Calculated properties

Cr3Si–ZrO2 interface
functional: r2SCAN
remark: a learned potential made the glass; this method failed a lab check: effective work function on HfO₂
eWF: 4.099 eV

largely disordered MoY–ZrO2 interface, with 2 interfacial O atoms per nm²
functional: r2SCAN
remark: a learned potential made the glass; this method failed its lab check
eWF: 3.285 eV

Pt3La–ZrO2 interface
functional: r2SCAN
remark: a learned potential made the glass; this method failed a lab check: effective work function on HfO₂
eWF: 4.231 eV

crystalline Zr3TiC4–HfSiO4 interface, with 4.5 interfacial O atoms per nm²
functional: r2SCAN
remark: a learned potential made the glass; this method failed its lab check
eWF: 3.864 eV

crystalline HfAlC2–Al2O3 interface, with 2 interfacial O atoms per nm²
functional: r2SCAN
remark: a learned potential made the glass; this method failed its lab check
eWF: 3.516 eV

Sr3W on amorphous ZrO2
functional: r2SCAN
remark: a learned potential made the glass; this method failed a lab check: effective work function on HfO₂
eWF: 3.592 eV

crystalline W3HfN4 on amorphous ZrO2 with 4.5 O/nm² between them
functional: r2SCAN
remark: a learned potential made the glass; this method failed its lab check
eWF: 4.382 eV

Rh3W–SiO2 interface
functional: r2SCAN
remark: a learned potential made the glass
eWF: 4.36 eV
metal work function after separation from the dielectric: 4.54 eV
unrelaxed work of separation: 0.693 J/m²